First-principles data

* SiP2O7 [P63/m]: r2SCAN+rVV10 total magnetic moment 0.00 μB/formula unit
* Al2Pt2Ca [#139]: DFT (r2SCAN) total magnetic moment 0.00 μB/formula unit
* tin selenide (SnSe) [#40]: DFT (r2SCAN) total magnetic moment 0.00 μB/formula unit
* LaYO3 [R-3]: hybrid DFT (HSE06) total magnetic moment 0.00 μB/formula unit